First-principles data

Crystal & Space group & Theory & Result \\
\hline
Ti$_{3}$V & No. 225 & r2SCAN meta-GGA & energy above hull 0.0 meV/atom; cohesive energy 4.69 eV/atom; states at Fermi level 0.90 per eV per atom; unenhanced Sommerfeld coefficient 8.48 mJ/(mol K²); density 4.79 g/cm³ \\
SrZrAs2 & P63/mmc & r2SCAN+rVV10 & energy above hull 24 meV/atom; cohesive energy 4.88 eV/atom; states at Fermi level 0.15 per eV per atom; unenhanced Sommerfeld coefficient 1.48 mJ/(mol K²); density 5.53 g/cm³ \\
ScCu$_{6}$Al & No. 200 & r2SCAN meta-GGA & energy above hull 106 meV/atom; cohesive energy 4.00 eV/atom; states at Fermi level 0.21 per eV per atom; unenhanced Sommerfeld coefficient 3.92 mJ/(mol K²); density 7.20 g/cm³ \\
Na$_{2}$Au$_{3}$Si$_{2}$ & No. 12 & r2SCAN meta-GGA & energy above hull 2 meV/atom; cohesive energy 3.40 eV/atom; states at Fermi level 0.19 per eV per atom; unenhanced Sommerfeld coefficient 3.08 mJ/(mol K²); density 8.49 g/cm³; formation energy with spin-orbit coupling -0.302 eV/atom \\
Zr$_{3}$SiC & No. 63 & r2SCAN meta-GGA & energy above hull 29 meV/atom; cohesive energy 6.75 eV/atom; states at Fermi level 0.52 per eV per atom; unenhanced Sommerfeld coefficient 6.10 mJ/(mol K²); density 6.04 g/cm³ \\
Ca$_{3}$Cu$_{3}$Ge & No. 12 & r2SCAN meta-GGA & energy above hull 121 meV/atom; cohesive energy 3.37 eV/atom; states at Fermi level 0.45 per eV per atom; unenhanced Sommerfeld coefficient 7.49 mJ/(mol K²); density 4.17 g/cm³ \\
ZrCu$_{4}$Si$_{2}$ & No. 136 & r2SCAN meta-GGA & energy above hull 0.0 meV/atom; cohesive energy 4.76 eV/atom; states at Fermi level 0.33 per eV per atom; unenhanced Sommerfeld coefficient 5.53 mJ/(mol K²); density 7.10 g/cm³ \\
Sc2Zr3Ni2 & C2/m & r2SCAN meta-GGA & energy above hull 66 meV/atom; cohesive energy 5.16 eV/atom; states at Fermi level 1.01 per eV per atom; unenhanced Sommerfeld coefficient 16.66 mJ/(mol K²); density 5.77 g/cm³ \\
ordered Hf$_{0.75}$Ti$_{0.25}$V$_{2}$ & No. 8 & r2SCAN meta-GGA & energy above hull 56 meV/atom; cohesive energy 5.04 eV/atom; states at Fermi level 1.43 per eV per atom; unenhanced Sommerfeld coefficient 10.14 mJ/(mol K²); density 8.43 g/cm³; formation energy with spin-orbit coupling 0.047 eV/atom \\
MnPdAs & No. 62 & r2SCAN meta-GGA & energy above hull 30 meV/atom; cohesive energy 3.83 eV/atom; states at Fermi level 0.25 per eV per atom; unenhanced Sommerfeld coefficient 1.80 mJ/(mol K²); density 8.16 g/cm³ \\
La$_{2}$MgCBi & No. 123 & r2SCAN+rVV10 & energy above hull 95 meV/atom; cohesive energy 4.68 eV/atom; states at Fermi level 0.37 per eV per atom; unenhanced Sommerfeld coefficient 4.40 mJ/(mol K²); density 6.90 g/cm³; formation energy with spin-orbit coupling -0.563 eV/atom \\
ZrTiAg & P4/nmm & r2SCAN meta-GGA & energy above hull 32 meV/atom; cohesive energy 4.46 eV/atom; states at Fermi level 0.64 per eV per atom; unenhanced Sommerfeld coefficient 4.56 mJ/(mol K²); density 7.13 g/cm³ \\
CsK2(CO3)2 & C2/m & r2SCAN meta-GGA & energy above hull 39 meV/atom; cohesive energy 4.87 eV/atom; states at Fermi level 0.64 per eV per atom; unenhanced Sommerfeld coefficient 16.5 mJ/(mol K²); density 2.71 g/cm³ \\
La$_{2}$Rh$_{4}$CuP$_{3}$ & No. 115 & r2SCAN meta-GGA & energy above hull 50 meV/atom; cohesive energy 5.44 eV/atom; states at Fermi level 0.42 per eV per atom; unenhanced Sommerfeld coefficient 10.0 mJ/(mol K²); density 8.31 g/cm³ \\
Y$_{5}$Ir$_{2}$In & No. 140 & r2SCAN meta-GGA & energy above hull 9 meV/atom; cohesive energy 5.39 eV/atom; states at Fermi level 0.89 per eV per atom; unenhanced Sommerfeld coefficient 16.72 mJ/(mol K²); density 7.63 g/cm³; formation energy with spin-orbit coupling -0.734 eV/atom \\
BaNi$_{2}$As$_{4}$ & No. 139 & r2SCAN meta-GGA & energy above hull 61 meV/atom; cohesive energy 3.80 eV/atom; states at Fermi level 0.39 per eV per atom; unenhanced Sommerfeld coefficient 6.44 mJ/(mol K²); density 6.24 g/cm³ \\
Ti2Nb4In3C3 & C2/c & r2SCAN meta-GGA & energy above hull 2 meV/atom; cohesive energy 6.06 eV/atom; states at Fermi level 0.34 per eV per atom; unenhanced Sommerfeld coefficient 9.7 mJ/(mol K²); density 7.57 g/cm³ \\
TaS$_{4}$I & No. 15 & r2SCAN+rVV10 & energy above hull 32 meV/atom; cohesive energy 4.29 eV/atom; states at Fermi level 0.08 per eV per atom; unenhanced Sommerfeld coefficient 1.14 mJ/(mol K²); density 4.70 g/cm³; formation energy with spin-orbit coupling -0.606 eV/atom \\
NpPtPH & No. 156 & r2SCAN meta-GGA & energy above hull 0.0 meV/atom; cohesive energy 4.95 eV/atom; states at Fermi level 0.29 per eV per atom; unenhanced Sommerfeld coefficient 2.76 mJ/(mol K²); density 12.64 g/cm³; formation energy with spin-orbit coupling -0.965 eV/atom \\
SrAl$_{2}$Sn$_{2}$ & No. 139 & r2SCAN meta-GGA & energy above hull 119 meV/atom; cohesive energy 3.34 eV/atom; states at Fermi level 0.21 per eV per atom; unenhanced Sommerfeld coefficient 2.50 mJ/(mol K²); density 4.68 g/cm³; formation energy with spin-orbit coupling -0.244 eV/atom \\
La4Zn3Si5 & P-6m2 & r2SCAN meta-GGA & energy above hull 19 meV/atom; cohesive energy 4.37 eV/atom; states at Fermi level 0.50 per eV per atom; unenhanced Sommerfeld coefficient 14.2 mJ/(mol K²); density 5.55 g/cm³ \\
Mg2Ag3Au2 & C2/m & r2SCAN meta-GGA & energy above hull 58 meV/atom; cohesive energy 2.99 eV/atom; states at Fermi level 0.25 per eV per atom; unenhanced Sommerfeld coefficient 4.06 mJ/(mol K²); density 10.43 g/cm³; formation energy with spin-orbit coupling -0.294 eV/atom \\
Sc$_{5}$Mo & No. 8 & r2SCAN meta-GGA & energy above hull 116 meV/atom; cohesive energy 4.18 eV/atom; states at Fermi level 0.70 per eV per atom; unenhanced Sommerfeld coefficient 9.84 mJ/(mol K²); density 3.88 g/cm³ \\
Y2Au4Zn5 & Fmmm & r2SCAN meta-GGA & energy above hull 24 meV/atom; cohesive energy 3.21 eV/atom; states at Fermi level 0.27 per eV per atom; unenhanced Sommerfeld coefficient 6.9 mJ/(mol K²); density 10.37 g/cm³; formation energy with spin-orbit coupling -0.569 eV/atom \\